According to r²SCAN+rVV10 with HSE06 band edges, oxygen incorporated on the bromine sublattice (O_Br) in IrTe₆Br₃ (R3̄c, No. 167) (μi fixed by the host's decomposition phases) (remark: further charges may be stable) has a formation energy with Fermi level in mid gap of 1.18 eV. According to r²SCAN+U, alpha-nickel molybdate has a rms displacement along one axis at 298 K (Ni) of 0.069 Å, a rms displacement along one axis at 298 K (Mo) of 0.063 Å and a rms displacement along one axis at 298 K (O) of 0.089 Å. At the r²SCAN level, the (101) surface of YNiSn (Pnma) (ending in Y over YNiSn) shows an outer atoms move out from slab middle (Y) of -0.15 Å. According to r²SCAN, zinc incorporated on the iron sublattice (Zn_Fe) in FeRh₄Si₂ (R3̄m, No. 166) (substituted fraction x = 1/4) has a density of states within about 0.4 eV of the Fermi level of 0.329 states/eV per atom, a spin polarisation near the Fermi level of -12.99 %, a net spin moment of the cell of 12.92 μB and a largest spin moment on one atom of 3.344 μB.